Q: What does HSE06@PBE give for AlB2N3 (space group C2/m) (at 1 GPa)?
A: The calculated E_g is 4.4 eV.

Q: What does r2SCAN give for GeRuSe (space group Pmn21)?
A: The n(Se 4p) per atom summed over filled states is 4.1 and the centre of gravity of the occupied Se 4p states with respect to the top of the valence band is -3.92 eV.

Task: estimate the r2SCAN result for LaNiIn2 (space group Cmcm).
Answer: orbital-resolved DOS at E_F for La 5d (eV⁻¹ per La atom) 0.95, orbital-resolved DOS at E_F for La 4f (eV⁻¹ per La atom) 0.064, orbital-resolved DOS at E_F for Ni 3d (eV⁻¹ per Ni atom) 0.37, orbital-resolved DOS at E_F for In 5s (eV⁻¹ per In atom) 0.047 and orbital-resolved DOS at E_F for In 5p (eV⁻¹ per In atom) 0.42

Task: estimate the r2SCAN result for BaCo2GeP (space group I4mm).
Answer: L* value 70, redness (a*) 5, CIELAB b* 9 and CIELAB chroma C* 10

Task: estimate the r2SCAN result for VFe2Rh (space group P4/mmm).
Answer: on-site magnetic moment m_V -1.77 μB, on-site magnetic moment m_Fe 2.79 μB and on-site magnetic moment m_Rh 0.39 μB

Q: What does r2SCAN give for Ta2Ge (space group I4/mcm) (spin-restricted)?
A: The mass per unit volume is 14.37 g/cm^3, the atomization energy per atom is 6.93 eV atom⁻¹ and the electronic density of states at the Fermi level N(E_F) is 0.585 per eV per atom.

Q: What does r²SCAN+U give for CuNiAlF6 (space group P-31c)?
A: The copper electric field gradient (V_zz) is -0.125 ×10²¹ V/m², the quadrupole asymmetry parameter for copper is 0.00, the Cu quadrupolar coupling constant C_Q (absolute value) is 0.666 MHz, the highest zero-field quadrupole resonance frequency of the Cu nuclei is 0.333 MHz, the nickel electric field gradient (V_zz) is 0.52 ×10²¹ V/m² and the quadrupole asymmetry parameter for nickel is 0.00.

In the lab, MgCO3 (R-3c) shows a refractive index of 1.717 (trigonal, at 589 nm, in the basal plane, 298 K) and a refractive index of 1.509 (magnesite, at 589 nm, along c, pure).
Task: estimate the r²SCAN shifted to the HSE06 gap result for calcite-type magnesium carbonate.
Answer: refractive index for 589 nm light polarised normal to the c axis 1.71 and refractive index along the c axis at 589 nm 1.52